## ordered GaP0.25As0.75 (I-42m)
LDA results
unit cell volume: 342.4 Å³
number of atoms in the cell: 16